When MnRuLaSi2 (#119) is calculated with DFT (r2SCAN), the density of states N(E) averaged over approximately E_F ± 0.2 eV is 0.323 states/eV per atom, the degree of spin polarisation around E_F is 28.25 %, the polycrystalline shear modulus in the Voigt-Reuss-Hill approximation is 78.09 GPa, the aggregate Young's modulus Y (VRH) is 192.6 GPa, the second-order elastic constant C11 is 221.1 GPa and the second-order elastic constant C12 is 82.80 GPa.
When AlB3N4 (#6) (ε_[001] = -1%, uniaxial) is calculated with DD-PBE0, the calculated smallest valence-to-conduction band gap at the same k-point is 5.173 eV.
When Ga2Ta2Y (#139) is calculated with DFT (r2SCAN), the color coordinate L* is 70, the CIELAB a* is 3, the CIELAB yellow-blue coordinate b* is -6 and the colour coordinate C* (CIELAB) is 6.
When RuFeY2C2 (#47) is calculated with DFT (r2SCAN), the magnetization M is 0.00 μB per atom.
When AlYbCsTe3 (#63) is calculated with r²SCAN+rVV10, the N_5d(E_F) of Yb in states/(eV·Yb atom) is 0.009, the N_4f(E_F) of Yb in states/(eV·Yb atom) is 2.48, the N_3p(E_F) of Al in states/(eV·Al atom) is 0.009, the N_5s(E_F) of Te in states/(eV·Te atom) is 0.001 and the N_5p(E_F) of Te in states/(eV·Te atom) is 0.012.
We ran HSE06 on a learned potential's paths on fluorine diffusion via vacancies in tavorite-type FeSO4F (#15) (ion charge: -1, path: the easiest) and found that its activation energy for migration is 2.80 eV.
When MoW2Te4Se2 (#156) is calculated with r²SCAN+rVV10, the V/N is 24.6 A^3/atom.
We ran r²SCAN+rVV10 on BiSc3O6 (P21) and found that its calculated minimum direct energy gap is 2.41 eV.
We ran r²SCAN+rVV10 on CuHf2Si4 (150) (#63) and found that its specific surface energy is 2.10 J/m2.
We ran PET-OMat-S (machine-learned potential) on Ti2Ta2GeSi (#99) and found that its min. optical phonon freq. at Γ (imag. as negative) is 86.58 cm^-1.
We ran DFT (r2SCAN) on Zn6IrRhSr2 (#166) and found that its Rh 4d orbital occupancy per atom is 9.0, its barycentre of the filled part of the Rh 4d band referenced to the Fermi energy is -2.63 eV, its Ir 5d orbital occupancy per atom is 8.7, its barycentre of the filled part of the Ir 5d band referenced to the Fermi energy is -2.65 eV, its Zn 3d orbital occupancy per atom is 10 and its barycentre of the filled part of the Zn 3d band referenced to the Fermi energy is -7.29 eV.
When NiScSi2 (110) (#63) (non-spin-polarized) is calculated with DFT (r2SCAN), the specific surface energy is 1.55 J/m2.
We ran r²SCAN+rVV10 on BaSe3 (#7) and found that its C11 is 33.4 GPa, its C12 is 23.7 GPa, its C13 is 21.5 GPa, its C22 is 35.3 GPa, its C23 is 23.5 GPa and its C33 is 51.3 GPa.
We ran DFT (r2SCAN) on NpCm2N4 (Pbam) and found that its hull distance is 0.0 meV per atom, its cohesive energy (E_coh) is 6.00 eV/atom, its volumetric mass density is 12.63 g/cc, its total magnetization is 15 μB per formula unit and its ΔE_f with SOC is -1.585 eV/atom.
We ran DFT (r2SCAN) on NiCu2Ge (#139) (remark: metallic, and in good metals electrons carry most of the heat) and found that its K/G is 3.39, its longitudinal wave velocity is 5.06 km/s, its shear wave velocity is 2.33 km/s, its average acoustic velocity is 2.62 km/s, its Debye temperature is 343 K and its lower limit of lattice thermal conductivity is 1.0 W/m·K.
We ran r²SCAN+SOC on valence-band holes in PtP2O7 (#14) and found that its (PF/τ)_max (300 K) is 5.0 ×10¹⁰ W/(m K² s) and its (PF/τ)_max (600 K) is 5.5 ×10¹⁰ W/(m K² s).
We ran DFT (r2SCAN) on ZnHf4GeC2 (#187) and found that its distance between the nearest hafnium and carbon atoms is 2.27 Å, its distance between the nearest hafnium and germanium atoms is 2.85 Å and its distance between the nearest hafnium and zinc atoms is 2.95 Å.
When P-3m1 Co2AlSi2(01-11) on Cm ScAl3N4(010) [wurtzite (11-20)] is calculated with r²SCAN+rVV10, the minimum interfacial distance is 1.79 Å and the interfacial dipole is 1.68 eV.
When PSe2 (C2/m) is calculated with r²SCAN+rVV10, the hole DOS effective mass is 0.88 m_e, the hole effective density of states (Nv) at 300 K is 2.1e+19 per cm³ and the splitting of the top two valence bands is 0.08 eV.
We ran r²SCAN+U on MoRb3F7 (#8) and found that its magnetisation μ_0M is 0.12 T.
We ran DFT (r2SCAN) on Rb3Ta3O12B2 (#189) and found that its V/N is 13.4 A^3/atom.
We ran DFT (r2SCAN) on SnPbO3 (#148) and found that its min. optical phonon freq. at Γ (imag. as negative) is 85.98 cm^-1, its average high-frequency dielectric constant is 4.204, its directionally averaged long-wavelength refractive index is 2.050 and its signed birefringence (n_ε − n_ω) is -0.097.
We ran DFT (r2SCAN) on TaTiSb (001) (#139) (14.3 Å thick film) and found that its average nearest-neighbor distance is 2.839 Å, its geometric slab thickness excluding atomic radii is 11.59 Å and its minimum nearest-neighbour distance is 2.810 Å.
We ran DFT (r2SCAN) on SnGaAg2S4 (#82) and found that its N_4d(E_F) of Ag in states/(eV·Ag atom) is 0.039, its N_4s(E_F) of Ga in states/(eV·Ga atom) is 0.013, its N_4p(E_F) of Ga in states/(eV·Ga atom) is 0.049, its N_5s(E_F) of Sn in states/(eV·Sn atom) is 0.52, its N_5p(E_F) of Sn in states/(eV·Sn atom) is 0.005 and its N_3p(E_F) of S in states/(eV·S atom) is 0.28.